Calculated properties

TmPt2Si2 (I4/mmm); DFT-r2SCAN; ρ × λ (worst axis) 12.5 ×10⁻¹⁶ Ω m²
MoNiPt₂ (I4/mmm, no. 139); DFT-r2SCAN; ρ × λ (worst axis) 13.8 ×10⁻¹⁶ Ω m²; spin polarization of the current 6 %
YRhAl₅ (P4/mmm, no. 123); DFT-r2SCAN; ρ × λ (worst axis) 26.8 ×10⁻¹⁶ Ω m²
Co₂NiPd₆ (C2/m, no. 12); DFT-r2SCAN; ρ × λ (worst axis) 11.4 ×10⁻¹⁶ Ω m²; spin polarization of the current 48 %
Nb₄WMn₅ (P4/mmm, no. 123); DFT-r2SCAN; ρ × λ (worst axis) 21.3 ×10⁻¹⁶ Ω m²
Fe3Ni3Ga2 (Pmmm); DFT-r2SCAN; ρ × λ (worst axis) 29.2 ×10⁻¹⁶ Ω m²
Sc₂AsSe (Pmmn, no. 59); DFT-r2SCAN; ρ × λ (worst axis) 26.8 ×10⁻¹⁶ Ω m²
ScAlSi (P6̄2m, no. 189); DFT-r2SCAN; ρ × λ (worst axis) 29.8 ×10⁻¹⁶ Ω m²
CaAg5Ga2 (Immm); DFT-r2SCAN; ρ × λ (worst axis) 14.8 ×10⁻¹⁶ Ω m²
Li4Ir2GaSi (P-4m2); DFT-r2SCAN; ρ × λ (worst axis) 11.6 ×10⁻¹⁶ Ω m²
Y₂RhSe (Cmcm, no. 63); DFT-r2SCAN; ρ × λ (worst axis) 55.6 ×10⁻¹⁶ Ω m²
Sr₃Ga₁₁ (Immm, no. 71); DFT-r2SCAN; ρ × λ (worst axis) 22.0 ×10⁻¹⁶ Ω m²